First-principles data

Within PET-OMat, anharmonic (SCPH), at 300 K, on a structure that the potential relaxed and DFT didn't, EuYTiO5 (P2_1/m, monoclinic) (temperature: 300) is found to have a volume at 300 K by SCPH in a learned potential of 14.18 Å³ per atom and a vibrational entropy at 300 K by SCPH in a learned potential of 168.8 J/(mol K).

Within PET-OMat, anharmonic (SCPH), at 300 K, on a structure that the potential relaxed and DFT didn't, HfOSe (P4/nmm, tetragonal) (temperature: 300) is found to have a volume at 300 K by SCPH in a learned potential of 15.04 Å³ per atom and a vibrational entropy at 300 K by SCPH in a learned potential of 81.6 J/(mol K).

Within PET-MAD, anharmonic (SCPH), at 300 K, on a structure that the potential relaxed and DFT didn't, Cs3RhClF5 (Cm, monoclinic) (temperature: 300) is found to have a volume at 300 K by SCPH in a learned potential of 24.16 Å³ per atom and a vibrational entropy at 300 K by SCPH in a learned potential of 365 J/(mol K).

Within PET-OMAD, anharmonic (SCPH), at 300 K (on a structure that the potential relaxed and DFT didn't), NaCdSb (P6_3mc, hexagonal) (temperature: 300) is found to have a volume at 300 K by SCPH in a learned potential of 25.96 Å³ per atom and a vibrational entropy at 300 K by SCPH in a learned potential of 129.6 J/(mol K).

Experimentally, Na3Bi (P63/mmc) has a standard entropy of 160 J/(mol K) (298 K). Within PET-OMAD, anharmonic (SCPH), at 300 K (on a structure that the potential relaxed and DFT didn't), Na3Bi (Fm-3m, cubic) (temperature: 300) is found to have a volume at 300 K by SCPH in a learned potential of 28.64 Å³ per atom and a vibrational entropy at 300 K by SCPH in a learned potential of 182.0 J/(mol K).

Ba2AgSb (Fm-3m, cubic) (temperature: 300) was studied in PET-OMat, anharmonic (SCPH), at 300 K (on a structure that the potential relaxed and DFT didn't), where its volume at 300 K by SCPH in a learned potential equals 37.61 Å³ per atom and its vibrational entropy at 300 K by SCPH in a learned potential equals 220.8 J/(mol K).

Within PET-MAD, anharmonic (SCPH), at 300 K, on a structure that the potential relaxed and DFT didn't, NaInSnO4 (Imma, orthorhombic) (temperature: 300) is found to have a volume at 300 K by SCPH in a learned potential of 13.80 Å³ per atom and a vibrational entropy at 300 K by SCPH in a learned potential of 135.8 J/(mol K).

Within PET-OMat, anharmonic (SCPH), at 300 K, on a structure that the potential relaxed and DFT didn't, BaZnAsH (P4/nmm, tetragonal) (temperature: 300) is found to have a volume at 300 K by SCPH in a learned potential of 22.28 Å³ per atom and a vibrational entropy at 300 K by SCPH in a learned potential of 131.6 J/(mol K).